Computed values

CePdIn in #189 by DFT (r2SCAN) → distance to the convex hull 0.0 meV atom⁻¹, atomization energy per atom 4.33 eV atom⁻¹, density of states at the Fermi energy 1.13 per eV per atom, Sommerfeld constant without mass enhancement 7.95 mJ/(mol K²), mass density 8.54 g cm⁻³ [expt.: Sommerfeld coefficient = 330 mJ/(mol K²), density = 8.605 g/cm³ (Fe2P type)]
Rh₂CuGa in #123 by DFT (r2SCAN) → distance to the convex hull 38 meV atom⁻¹, atomization energy per atom 4.79 eV atom⁻¹, density of states at the Fermi energy 1.08 per eV per atom, Sommerfeld constant without mass enhancement 10.16 mJ/(mol K²), mass density 10.77 g cm⁻³
Co2TeSeS2 in P21, 2 + 2 superlattice by PBEsol+DMFT (remark: doubtful: the result may owe much to the strain of another method's geometry) → electronic heat capacity coefficient 21.312 mJ/(mol K²)
PdZn₃ in #59 by DFT (r2SCAN) → distance to the convex hull 12 meV atom⁻¹, atomization energy per atom 2.49 eV atom⁻¹, density of states at the Fermi energy 0.24 per eV per atom, Sommerfeld constant without mass enhancement 2.28 mJ/(mol K²), mass density 9.06 g cm⁻³
ZrCuGaAl in Pmmm by DFT (PBEsol) → lowest Γ-point phonon frequency excluding acoustic modes (imaginary reported as negative) 104.1 cm-1, average linear CTE at 300 K 12.31 10⁻⁶/K, Gruneisen gamma at 300 K 1.827, constant-pressure heat capacity (Cp) at 300 K 96.08 J/(mol K), S(298.15 K) 129.36 J/(mol K)
CaRhGaGe₂ in #119 by DFT (r2SCAN) → distance to the convex hull 101 meV atom⁻¹, atomization energy per atom 4.17 eV atom⁻¹, density of states at the Fermi energy 0.31 per eV per atom, Sommerfeld constant without mass enhancement 3.70 mJ/(mol K²), mass density 6.52 g cm⁻³
MnAl in #123, at 15 GPa by PBEsol+DMFT → electronic heat capacity coefficient 32.18 mJ/(mol K²)
CsNa₂Pu₂Br₇ in #139 by r2SCAN+rVV10 → distance to the convex hull 56 meV atom⁻¹, atomization energy per atom 3.54 eV atom⁻¹, density of states at the Fermi energy 0.04 per eV per atom, Sommerfeld constant without mass enhancement 1.1 mJ/(mol K²), mass density 4.97 g cm⁻³, E_form (SOC) -1.742 eV atom⁻¹
BiScRuO6 in P-31c by DFT (r2SCAN) → distance to the convex hull 46 meV atom⁻¹, atomization energy per atom 5.12 eV atom⁻¹, density of states at the Fermi energy 0.12 per eV per atom, Sommerfeld constant without mass enhancement 2.61 mJ/(mol K²), mass density 6.64 g cm⁻³, E_form (SOC) -1.766 eV atom⁻¹
LaYAuGa in F-43m by DFT (r2SCAN) → distance to the convex hull 115 meV atom⁻¹, atomization energy per atom 4.30 eV atom⁻¹, density of states at the Fermi energy 0.50 per eV per atom, Sommerfeld constant without mass enhancement 4.68 mJ/(mol K²), mass density 8.11 g cm⁻³, E_form (SOC) -0.724 eV atom⁻¹
Mo4GaAlC2 in P-6m2 by r2SCAN, quasi-harmonic to first order, at constant pressure, with the electrons' part, if any → r2SCAN isobaric heat capacity at 300 K 171.2 J/(mol K)
YbMgGa4 in P-6m2 by DFT (r2SCAN) → distance to the convex hull 0.0 meV atom⁻¹, atomization energy per atom 2.97 eV atom⁻¹, density of states at the Fermi energy 0.22 per eV per atom, Sommerfeld constant without mass enhancement 3.12 mJ/(mol K²), mass density 6.96 g cm⁻³, E_form (SOC) -0.455 eV atom⁻¹
ZnO₃H₄ in #159 by a learned potential, harmonic, on a structure that the potential relaxed and DFT didn't → upper edge divided by lower edge of the lowest-frequency gap in the phonon spectrum computed with a machine-learning force field (1 without a gap) 1.23, ZPE (MLIP) 192.1 meV atom⁻¹, MLIP vibrational entropy S_vib at 298 K 124.0 J/(mol K)
Ca₂YCu in #99 by DFT (r2SCAN) → distance to the convex hull 87 meV atom⁻¹, atomization energy per atom 3.08 eV atom⁻¹, density of states at the Fermi energy 0.66 per eV per atom, Sommerfeld constant without mass enhancement 6.16 mJ/(mol K²), mass density 3.17 g cm⁻³
TiAgAl in #63 by DFT (r2SCAN) → distance to the convex hull 86 meV atom⁻¹, atomization energy per atom 3.93 eV atom⁻¹, density of states at the Fermi energy 0.39 per eV per atom, Sommerfeld constant without mass enhancement 2.76 mJ/(mol K²), mass density 6.19 g cm⁻³
Sc₂Sn in #194 by DFT (r2SCAN) → distance to the convex hull 32 meV atom⁻¹, atomization energy per atom 4.41 eV atom⁻¹, density of states at the Fermi energy 0.46 per eV per atom, Sommerfeld constant without mass enhancement 3.27 mJ/(mol K²), mass density 5.09 g cm⁻³, E_form (SOC) -0.640 eV atom⁻¹
Y₆ScPd₃ in #36 by DFT (r2SCAN) → distance to the convex hull 86 meV atom⁻¹, atomization energy per atom 4.60 eV atom⁻¹, density of states at the Fermi energy 0.88 per eV per atom, Sommerfeld constant without mass enhancement 20.7 mJ/(mol K²), mass density 5.57 g cm⁻³
Ti₃PtN in #221 by PBEsol+DMFT → electronic heat capacity coefficient 7.575 mJ/(mol K²)
Hf₂ZnSb₃ in #115 by DFT (r2SCAN) → distance to the convex hull 0.0 meV atom⁻¹, atomization energy per atom 4.09 eV atom⁻¹, density of states at the Fermi energy 0.45 per eV per atom, Sommerfeld constant without mass enhancement 6.36 mJ/(mol K²), mass density 9.86 g cm⁻³, E_form (SOC) -0.454 eV atom⁻¹
Y₄Sn₂C in #139 by DFT (r2SCAN) → distance to the convex hull 0.0 meV atom⁻¹, atomization energy per atom 5.21 eV atom⁻¹, density of states at the Fermi energy 0.07 per eV per atom, Sommerfeld constant without mass enhancement 1.05 mJ/(mol K²), mass density 5.49 g cm⁻³, E_form (SOC) -0.837 eV atom⁻¹
Au5Zn2Al3 in P-1 by DFT (r2SCAN) → distance to the convex hull 65 meV atom⁻¹, atomization energy per atom 3.36 eV atom⁻¹, density of states at the Fermi energy 0.27 per eV per atom, Sommerfeld constant without mass enhancement 6.5 mJ/(mol K²), mass density 11.73 g cm⁻³, E_form (SOC) -0.294 eV atom⁻¹
Ca₂PdAu in #225 by PET-OMAD-S (machine-learned potential) → lowest Γ-point phonon frequency excluding acoustic modes (imaginary reported as negative) 56.89 cm-1, average linear CTE at 300 K 19.87 10⁻⁶/K, Gruneisen gamma at 300 K 1.870, constant-pressure heat capacity (Cp) at 300 K 99.80 J/(mol K), S(298.15 K) 179.96 J/(mol K)
FePd2F8 in C2/m by r2SCAN+U → distance to the convex hull 84 meV atom⁻¹, density of states at the Fermi energy 0.11 per eV per atom, Sommerfeld constant without mass enhancement 2.9 mJ/(mol K²), mass density 4.96 g cm⁻³
MgNbIr2 in I4/mmm by DFT (r2SCAN) → distance to the convex hull 0.0 meV atom⁻¹, atomization energy per atom 6.19 eV atom⁻¹, density of states at the Fermi energy 0.26 per eV per atom, Sommerfeld constant without mass enhancement 2.40 mJ/(mol K²), mass density 13.48 g cm⁻³, E_form (SOC) -0.583 eV atom⁻¹
CuPt₂Se₄ in #10 by DFT (r2SCAN) → distance to the convex hull 15 meV atom⁻¹, atomization energy per atom 4.01 eV atom⁻¹, density of states at the Fermi energy 0.02 per eV per atom, Sommerfeld constant without mass enhancement 0.42 mJ/(mol K²), mass density 8.81 g cm⁻³, E_form (SOC) -0.373 eV atom⁻¹
glassy Ag₇Ge₇Sb₂₅Se₆₁ by r2SCAN+rVV10 (remark: a learned potential made the glass) → phonon entropy at 300 K 5.36 k_B per atom, zero-point energy 22.8 meV atom⁻¹
CaC₆ in #166 by DFT (r2SCAN) → phonon entropy at 50 K 4.9 J/(mol K), phonon entropy at 100 K 16.8 J/(mol K), phonon entropy at 200 K 45.5 J/(mol K), phonon entropy at 298 K 73.5 J/(mol K), phonon entropy at 600 K 147.7 J/(mol K), phonon entropy at 1000 K 220.5 J/(mol K)
YTiInAl in P4mm, on the lattice of YScInAl by PBEsol+DMFT → electronic heat capacity coefficient 24.072 mJ/(mol K²)
Sc₄Sb₃Te in #65 by r2SCAN+rVV10 → distance to the convex hull 8 meV atom⁻¹, atomization energy per atom 4.68 eV atom⁻¹, density of states at the Fermi energy 0.29 per eV per atom, Sommerfeld constant without mass enhancement 5.36 mJ/(mol K²), mass density 5.56 g cm⁻³, E_form (SOC) -1.206 eV atom⁻¹
SrRh2SiGe in I4mm by PBEsol+DMFT → electronic heat capacity coefficient 3.455 mJ/(mol K²)
Li6Tc3N6HF2 in P63/mcm by r2SCAN, quasi-harmonic to first order, at constant pressure, with the electrons' part, if any → r2SCAN isobaric heat capacity at 300 K 315 J/(mol K)
MnGa2AlS6 in C2/c by DFT (r2SCAN) → phonon entropy at 50 K 20 J/(mol K), phonon entropy at 100 K 75 J/(mol K), phonon entropy at 200 K 184 J/(mol K), phonon entropy at 298 K 267 J/(mol K), phonon entropy at 600 K 431 J/(mol K), phonon entropy at 1000 K 556 J/(mol K)